[DFT-r2SCAN] C5Ti8 (No. 166): volume per atom = 12.3 Å³ per atom
[DFT-HSE06] BaP10Si7 (No. 1), Si-site Mn (Mn_{Si}), Wyckoff position 1a (0.41, 0.3, 0.74): E(2+/0) - E_VBM = 0.39 eV, E_CBM - E(2+/0) = 0.99 eV, acceptor ionization energy (0/1-) = 0.44 eV, E_CBM - E(0/1-) = 0.94 eV, E(1-/2-) - E_VBM = 1.19 eV, E_CBM - E(1-/2-) = 0.19 eV
[r²SCAN+rVV10] bismuth selenide bromide (No. 62): electron DOS mass mde = 0.98 m₀, conduction band effective density of states Nc at room temperature = 2.4e+19 per cm³, splitting between the lowest and second-lowest conduction bands = 0.05 eV, mh = 1.2 m₀, valence-band density-of-states effective mass = 1.8 m₀, Nv at room temperature = 6.3e+19 per cm³
[r²SCAN+rVV10 with HSE06 band edges] Bi2OS2 (P4/nmm), S on Bi's site, site 2c at 0.25 0.25 0.63: E(1+/0) - E_VBM = 0.44 eV, donor ionization energy (1+/0) = 0.84 eV, acceptor ionization energy (0/1-) = 0.77 eV, E_CBM - E(0/1-) = 0.52 eV
[r²SCAN+U] B2Cu5O10Sn (No. 14): absolute local spin moment on Cu including SOC = 0.70 μB, net spin moment with SOC = 1.00 μB per formula unit
[DFT-r2SCAN] ordered Ni3Ge0.8Si0.2 (No. 123): volume per atom = 10.9 Å³ per atom
[DFT-r2SCAN] NTa3Zn2 (No. 213): compression modulus = 224 GPa
[DFT-r2SCAN] Au3Ga5Sr (No. 63): mean Bader charge on strontium atoms = 1.49 e, mean Bader charge on gold atoms = -1.12 e, mean Bader charge on gallium atoms = 0.37 e
[r²SCAN with spin–orbit coupling] C5H6BiCl4N (No. 9), electron transport: Seebeck coefficient (1e+18 cm⁻³ doping, 600 K) = -682 μV/K, Seebeck coefficient (1e+19 cm⁻³ doping, 600 K) = -484 μV/K, Seebeck coefficient (1e+20 cm⁻³ doping, 600 K) = -287 μV/K, Seebeck coefficient (1e+21 cm⁻³ doping, 600 K) = -95 μV/K
[DFT-r2SCAN] NiRh2Sc4 (No. 166): C11 = 167 GPa, C12 = 80.7 GPa, C13 = 88.5 GPa, C33 = 144 GPa, C44 = 56.1 GPa, C14 = 18.6 GPa
[r²SCAN+U] hexagonal cobaltous oxide, neutral vacant Co site (Va_{Co}), Co-rich conditions: change in total magnetization = 5 μB
[r²SCAN+rVV10] SrHg2 (P6/mmm): calculated density = 9.75 g/cm^3, decomposition energy ΔEd (compound minus competing phases) = -48 meV atom⁻¹, atomisation energy per atom = 1.71 eV atom⁻¹, Fermi-level density of states = 0.55 per eV per atom
[r²SCAN+U] FeSiO3 (C2/c): per-atom electron population of the occupied Fe(3d) states = 6.2, mean energy of the filled iron 3d states measured from the valence band edge = -3.53 eV, per-atom electron population of the occupied Si(3p) states = 0.9, mean energy of the filled silicon 3p states measured from the valence band edge = -6.64 eV, per-atom electron population of the occupied O(2p) states = 5.2, mean energy of the filled oxygen 2p states measured from the valence band edge = -4.91 eV
[DFT-r2SCAN] Sm3Co2Ge4 (C2/m): formation enthalpy = -0.72 eV atom⁻¹
[DFT-r2SCAN] GaNbNiRu (No. 119): intensity reflection coefficient at 450 nm = 53 %, intensity reflection coefficient at 550 nm = 60 %, intensity reflection coefficient at 633 nm = 59 %, intensity reflection coefficient at 650 nm = 59 %
[PET-OMat-S (machine-learned potential)] SiTi8 (No. 139): compression modulus = 114 GPa